formula, space group, system, method, remark, result
CaCu2P2, #139, -, r2SCAN meta-GGA, -, states at the Fermi level per eV per atom of its element (Ca 3d) 0.24; states at the Fermi level per eV per atom of its element (Cu 3d) 0.074; states at the Fermi level per eV per atom of its element (P 3p) 0.24
Ag4Zn2Al3, #12, -, r2SCAN meta-GGA, -, states at the Fermi level per eV per atom of its element (Ag 4d) 0.049; states at the Fermi level per eV per atom of its element (Zn 3d) 0.008; states at the Fermi level per eV per atom of its element (Al 3p) 0.34
P63mc PbI2(0001) [4H polytype] with a P6/mmm YSi2(11-20) overlayer, -, -, r²SCAN+rVV10, this method failed a lab check: work of separation, work of separation 0.343 J/m²
As5Te7I, #8, -, r²SCAN + spin-orbit coupling, "The undoped crystal's own electrons and holes change the coefficient by 10 μV/K or more up to 10¹⁹ per cm³ at 600 K and up to 10²⁰ at 900 K, and the second set's often at heavier doping and lower temperature too. Those values, of which some even have their sign reversed, hang on the gap, and on giving electrons and holes the same relaxation time. r2SCAN usually makes a gap too narrow. HSE06 gives these bands a gap of 0.57 eV", "undoped Seebeck coefficient (third, 900 K) -118 μV/K"
Mg5TeSe4, I-4m2, -, r²SCAN+rVV10, -, rms displacement along one axis at 298 K (Mg) 0.126 Å; rms displacement along one axis at 298 K (Te) 0.122 Å; rms displacement along one axis at 298 K (Se) 0.115 Å
RbLi6TaO6, #166, -, r²SCAN shifted to the HSE06 gap, -, refractive index at long wavelengths 1.80; electronic permittivity 3.22; refractive index at 589 nm 1.82; birefringence at long wavelengths 0.036; birefringence at 589 nm 0.039; Abbe number 44
C18H15AgN4O4, P-1, -, HSE06 hybrid DFT, -, theoretical band gap 4.3 eV
NaTmS2, #166, n-type carriers, HSE06 hybrid DFT, -, Seebeck coefficient at 300 K (doping 1e+18 per cm³) -530 μV/K; Seebeck coefficient at 300 K (doping 1e+19 per cm³) -334 μV/K; Seebeck coefficient at 300 K (doping 1e+20 per cm³) -152 μV/K; Seebeck coefficient at 300 K (doping 1e+21 per cm³) -41 μV/K
SrTa2O6, #123, "neutral Sr_i center, 36-atom cell, from the pure elements", DFT-LDA, doubtful: it includes the strain energy of another functional's geometry, formation energy -3.6 eV
Ba2YCo2F11, #145, -, r²SCAN+U shifted to the HSE06 gap, -, onset of direct absorption at 1 per μm 6.20 eV; theoretical onset above band gap 1.16 eV; onset of direct absorption at 10 per μm 8.42 eV; direct absorption at 589 nm 0.00 per μm; efficiency of an ideal solar cell 0.5 μm thick by direct absorption 0.0 %
libethenite-type Co2(PO4)(OH), -, -, r²SCAN+U, -, "electrons per atom (filled shells, O 2p) 5.1; band centre from the valence band top (filled shells, O 2p) -4.13 eV"
SrPt4Bi, #216, -, r2SCAN meta-GGA, -, states at the Fermi level per eV per atom of its element (Sr 4d) 0.32; states at the Fermi level per eV per atom of its element (Pt 5d) 0.56; states at the Fermi level per eV per atom of its element (Bi 6s) 0.012; states at the Fermi level per eV per atom of its element (Bi 6p) 1.42
Ta2Mn3Ge, #194, -, r2SCAN meta-GGA, -, resistivity times mean free path along worst axis 19.9 ×10⁻¹⁶ Ω m²
NaAlSe2, #15, -, r2SCAN meta-GGA, without LO-TO splitting, highest zone-center phonon frequency 424 cm-1
C12H22Cl2MgN10O6, #2, -, r²SCAN+rVV10, -, quadrupole coupling size (Cl) 4.90 MHz; highest NQR line (Cl) 2.54 MHz
Ra2NpAmO6, #225, -, r2SCAN meta-GGA, -, nearest neighbours (Np–O) 2.15 Å; nearest neighbours (Am–O) 2.30 Å; nearest neighbours (Ra–O) 3.15 Å
Co4AlSi6P, #215, -, r2SCAN meta-GGA, -, net magnetic moment 0.0 μB/atom
Zn2SeS, #115, "V_Zn center, in the growth that favours it most", r²SCAN with HSE06 band edges, -, formation energy with Fermi level at valence band top (charge +2) 1.77 eV; formation energy with Fermi level at valence band top (charge +1) 2.86 eV; formation energy with Fermi level at valence band top (charge 0) 2.22 eV; formation energy with Fermi level at valence band top (charge -1) 2.66 eV; formation energy with Fermi level at valence band top (charge -2) 3.93 eV
"Pnnm RuSb2(110)/P21/m ZrSe3(001) interface, coincidence cell 2", -, -, r²SCAN+rVV10 with HSE06 band edges, -, valence offset (film less substrate) -0.126 eV; conduction offset (film less substrate) -0.551 eV
Ca2Hf7O16, #148, n-type carriers, HSE06 + spin-orbit coupling, -, highest power factor over relaxation time (300 K) 11 ×10¹⁰ W/(m K² s); highest power factor over relaxation time (600 K) 8.8 ×10¹⁰ W/(m K² s); highest power factor over relaxation time (900 K) 7.9 ×10¹⁰ W/(m K² s)
Sr2ZrSe4, #55, -, r²SCAN+rVV10, -, distance to the next valence band 0.29 eV
TiCo4Cu3, #139, -, GGA-PBEsol, -, elastic constant C13 161.7 GPa; elastic constant C33 218.2 GPa; elastic constant C44 123.0 GPa; largest spin moment on one atom 1.265 μB; Poisson's ratio (Hill average) 0.322; longitudinal speed of sound in a polycrystal 5.812 km/s
Mn(HF2)2, #70, -, r²SCAN+U, -, field gradient Vzz (Mn) -1.43 ×10²¹ V/m²; field gradient's asymmetry (Mn) 0.10; quadrupole coupling size (Mn) 11.4 MHz; highest NQR line (Mn) 3.41 MHz; field gradient Vzz (H) 0.88 ×10²¹ V/m²; field gradient's asymmetry (H) 0.01
Y3Ru, #62, -, r2SCAN meta-GGA, -, resistivity at 300 K (a) 150 μΩ cm; resistivity at 300 K (b) 120 μΩ cm; resistivity at 300 K (c) 130 μΩ cm
Cs3PdH5, #127, -, r²SCAN + spin-orbit coupling, -, r2SCAN gap with the coupling 2.54 eV
TiNb2C3, #12, -, r2SCAN meta-GGA, -, bulk modulus 296 GPa
NiGaGe, #216, -, r2SCAN meta-GGA, -, wavelength (dip in reflectance) 620 nm; reflectance (dip in reflectance) 39 %
In5P2Bi3, #119, -, MACE-MPA-0 (machine-learned potential), without LO-TO splitting, highest zone-center phonon frequency 253 cm-1
TiNbCu4, Immm, -, vdW-DF-cx, -, density of states within about 0.4 eV of the Fermi level 0.488 states/eV per atom
W–Si(110) interface, -, -, r2SCAN meta-GGA, -, interface energy 1.28 J/m²
BaYAgTe2Se, Cmcm, -, r²SCAN+rVV10, -, "band centre from the valence band top (filled shells, Te 5s) -10.58 eV; electrons per atom (filled shells, Te 5p) 4.9; band centre from the valence band top (filled shells, Te 5p) -2.05 eV; electrons per atom (filled shells, Se 4p) 5.0; band centre from the valence band top (filled shells, Se 4p) -2.80 eV"
RuAu7, Fm-3m, -, GGA-PBEsol, -, formation energy 0.2 eV/atom